Simulation summary

DFT (r2SCAN) run on As2Ga6InP5 (R3m) finished: unit cell volume (hexagonal axes) = 911.1 Å³, number of atoms in the cell = 42